* half-Heusler HfIrAs: r2SCAN solar absorptance of an opaque sample 60 %, light transmittance τ_v of a 10 nm layer 33 %, average imaginary part of the interband relative permittivity (800–2500 nm) 4.4
* AgBi3O6 (#36): r2SCAN solar absorptance of an opaque sample 75 %, light transmittance τ_v of a 10 nm layer 77 %, spectral extent of optical hyperbolicity 0.15 eV, average imaginary part of the interband relative permittivity (800–2500 nm) 9.3
* MgAgAs-type YAuPb: r2SCAN solar absorptance of an opaque sample 47 %, light transmittance τ_v of a 10 nm layer 16 %, average imaginary part of the interband relative permittivity (800–2500 nm) 14
* Lu2Ta2O7 (Fd-3m): r2SCAN solar absorptance of an opaque sample 74 %, light transmittance τ_v of a 10 nm layer 86 %, average imaginary part of the interband relative permittivity (800–2500 nm) 10
* Ca5Si3 (I4/mcm): r2SCAN solar absorptance of an opaque sample 57 %, light transmittance τ_v of a 10 nm layer 22 %, spectral extent of optical hyperbolicity 0.00 eV, average imaginary part of the interband relative permittivity (800–2500 nm) 6.2